LDA gives rhombohedral Ge1 Mn3 Si1 (R-3m, rhombohedral) (remark: doubtful: it includes the strain energy of another functional's geometry) a ΔE_f of -0.02 eV/atom.

r2SCAN with HSE06 band edges gives the Sr(Ag) defect in tetragonal silver magnesium indium sulfide (AgMg2InS4) (I-42m, tetragonal) (at the chemical potential limit most favorable to the defect) (remark: further charges may be stable) a charge-state +1 formation energy (E_F at the VB maximum) of -0.24 eV and a charge-state -1 formation energy (E_F at the VB maximum) of 5.63 eV.

PET-OMAD-S (machine-learned potential) predicts that Nb4Al3 (P6/mmm) (remark: without LO-TO splitting) has a highest Γ-point phonon frequency of 496 cm⁻¹.

r2SCAN+rVV10 predicts that orthorhombic barium gallium titanium sulfide (Ba2GaTiS5) (Cmc21, orthorhombic) has a V_zz(Ga) of -4.51 ×10²¹ V/m², a Ga-site field-gradient asymmetry parameter of 0.52, a size of the Ga NMR quadrupolar coupling C_Q of 18.6 MHz, a highest zero-field quadrupole resonance frequency of the Ga nuclei of 9.72 MHz, a V_zz(Ti) of 5.80 ×10²¹ V/m² and a Ti-site field-gradient asymmetry parameter of 0.20.

r2SCAN+rVV10 with HSE06 band edges predicts that the Se(Br) defect in monoclinic As3 Br1 Hg2 (C2/c, monoclinic) (at the chemical potential limit most favorable to the defect) has a charge-state +1 formation energy (E_F at the VB maximum) of 0.50 eV, a charge-state 0 formation energy (E_F at the VB maximum) of 1.17 eV and a charge-state -1 formation energy (E_F at the VB maximum) of 1.45 eV.

r²SCAN gives hambergite (Be2(BO3)(OH)) a mean on-site interatomic force constant (IFC) for Be of 281 N/m, a mean on-site interatomic force constant (IFC) for H of 272 N/m, a mean on-site interatomic force constant (IFC) for B of 681 N/m and a mean on-site interatomic force constant (IFC) for O of 431 N/m.

HSE06 gives the (010) triclinic C6H5K2NaO7 surface (P-1, triclinic) (top layer K, then 2 O, from the bulk band edges) a surface EA of -0.51 eV.

PET-MAD-S 1.6 (machine-learned potential) predicts that B3N2P (C222) (at 1.5 GPa) has an average volume per atom of 7.8 Å³ per atom.

r²SCAN gives tetragonal zirconium tantalum vanadium germanide (ZrTaV2Ge2) (P4mm, tetragonal) a ⟨V_Bader⟩(Zr) of 14.2 Å3, a ⟨V_Bader⟩(Ta) of 17.7 Å3, a ⟨V_Bader⟩(V) of 11.9 Å3 and a ⟨V_Bader⟩(Ge) of 20.1 Å3.

PBEsol+SOC gives Hf2ZrN2 (R-3m) an electron-phonon resistivity at 300 K of 44.0 μΩ cm.

r²SCAN predicts that Rh2CrSb (I4/mmm) has a real permittivity ε′ at 633 nm of 0.41 and an ε_2 at 633 nm of 32.

PBEsol+DMFT at 600 K with a fixed double counting gives C15 ScCo2 a DMFT magnetic-ion character of the band-edge states (lesser of the two edge values, 0 if there is no gap or a broad band defines it) of 0.00 %.

r2SCAN+rVV10 gives SbAsSe3 (Pnma) an in-plane electron effective mass of 0.13 m0, a density of states effective mass for electrons of 0.37 m0, an electron effective density of states (Nc) at 300 K of 5.7e+18 cm⁻³, an energy difference between the first and second conduction bands of 0.00 eV, an effective hole mass of 0.78 m0 and an in-plane m_h* of 0.78 m0.

r²SCAN gives orthorhombic Na3 O1 P1 S3 (Cmc21, orthorhombic) a magnetic moment per atom of 0.00 Bohr magnetons per atom.

PBEsol gives tetragonal molybdenum iron scandium nitride (MoFe2ScN) (P4/mmm, tetragonal) (remark: not the ground state) a transverse wave speed c_T in a polycrystalline solid of 3.143 km/s and a θ_D^el of 455.7 K.

r²SCAN gives orthorhombic Y4GaSn3 intermetallic (Pmm2, orthorhombic) a ρλ figure of merit along the worst transport axis of 60.8 ×10⁻¹⁶ Ω m².

r²SCAN predicts that trigonal barium magnesium antimonide (BaMg2Sb2) (P-3m1, trigonal) has a compression modulus of 40 GPa.

r²SCAN predicts that TiCo4Al5 (P4/mmm) has an orbital-resolved DOS at E_F for Ti 3d (eV⁻¹ per Ti atom) of 1.23, an orbital-resolved DOS at E_F for Co 3d (eV⁻¹ per Co atom) of 0.50 and an orbital-resolved DOS at E_F for Al 3p (eV⁻¹ per Al atom) of 0.14.

r²SCAN gives the Mg(i) defect in hexagonal lithium tantalum oxide (LiTaO2) (P63/mmc, hexagonal) (remark: with one Li atom pushed out of its site, may include the filling of a band) a single-atom magnesium binding energy in the host of -5.03 eV and a single-Mg insertion potential of -2.52 V.

HSE06 predicts that monoclinic yttrium molybdenum nitride (YMoN3) (P21/m, monoclinic) has an ε_inf of 6.62, a real part of the refractive index of 2.57, a double refraction of 0.208, a sub-bandgap reflectance of 0.194 and an electronic contribution to the polarizability of 11.9 Å³ per formula unit.

SevenNet-l3i5 (machine-learned potential) predicts that orthorhombic TaNiCu2 intermetallic (Pmmn, orthorhombic) has an average volume per atom of 13.0 Å³ per atom.

r2SCAN+rVV10 gives orthorhombic yttrium ruthenium telluride (Y5Ru2Te2) (Cmce, orthorhombic) a bare conduction-electron plasma energy E_p of 2.03 eV, a smallest principal value of unscreened ħω_p of 0.87 eV, a ħω of the lowest plasmon of 14.53 eV, an α_s (opaque sample) of 52 %, a T_lum (film thickness 10 nm) of 28 % and a width of the energy range where the principal components of Re ε differ in sign of 0.00 eV.

r²SCAN predicts that BiTiS2 (P2/c) has a CIE L* of 72, a colour parameter a* of -3, a CIELAB b* of 2 and a metric chroma C*_ab of 4.

HSE06 gives cubic lanthanum oxide (La4O) (Pm-3m, cubic) a frequency of the lowest Γ-point optical mode (negative values denote imaginary frequencies) of 74.55 cm⁻¹.

r²SCAN gives CaY2SnN (P4/mmm) a ⟨V_Bader⟩(Ca) of 13.6 Å3, a ⟨V_Bader⟩(Y) of 17.2 Å3, a ⟨V_Bader⟩(Sn) of 46.3 Å3 and a ⟨V_Bader⟩(N) of 16.8 Å3.

r²SCAN gives cubic lithium silver titanium selenide (LiAg3TiSe4) (P-43m, cubic) a frequency of the lowest Γ-point optical mode (negative values denote imaginary frequencies) of 27.57 cm⁻¹, an average high-frequency dielectric constant of 5.969, a long-wavelength index of refraction (isotropic average) of 2.443 and a Δn (n_e − n_o) of 0.000.

HSE06+SOC gives valence-band holes in orthorhombic F1 O7 Ta3 (Cmmm, orthorhombic) a S (900 K, doping 1e+18 cm⁻³) of 798 uV/K, a S (900 K, doping 1e+19 cm⁻³) of 600 uV/K, a S (900 K, doping 1e+20 cm⁻³) of 402 uV/K and a S (900 K, doping 1e+21 cm⁻³) of 207 uV/K.

r2SCAN+rVV10 gives triclinic Be2(BO3)(OH)·H2O (P1, triclinic) (absolute temperature 300 K) a phonon frequency at which cumulative κ_lat reaches 50% of the total of 120 cm⁻¹ and a phonon frequency at which cumulative κ_lat reaches 90% of the total of 488 cm⁻¹.

r²SCAN gives diffusion of the Al(Zn)-V(Zn) complex in zinc-blende ZnS (1- charge state) (remark: this method missed its lab check) a migration barrier in all three dimensions of 1.51 eV.

r²SCAN predicts that Ce2Ni12As7 (P-6) has a density of states at the Fermi energy of 0.60 per eV per atom.

r²SCAN gives tetragonal scandium zirconium platinum oxide (Sc2ZrPtO) (P4/mmm, tetragonal) an average volume per atom of 16.3 Å³ per atom.

r²SCAN predicts that hexagonal nickel gallium silicide (Ni3Ga2Si) (P6/mmm, hexagonal) has a density ρ of 7.05 g cm⁻³, a signed distance to the hull of all other phases (positive above) of 122 meV/atom, a cohesive energy E_c of 4.38 eV/atom and a DOS at the Fermi level of 0.49 per eV per atom.